B3LYP run on CaFeS₂O₈ [C2/m] (remark: other calculations of this phase find no net moment) finished: total spin moment = 4.00 μB/formula unit
r²SCAN+rVV10 run on Sc₃TiRh₄AsTe₃ [Pm] finished: total spin moment per formula unit = 0.00 μB
DFT-r2SCAN run on RbFeO₂ [Pna2₁] finished: magnetic moment = 0.00 μB/formula unit
DFT-r2SCAN run on BaTiN₂ [R3] finished: total spin moment = 0.00 μB/formula unit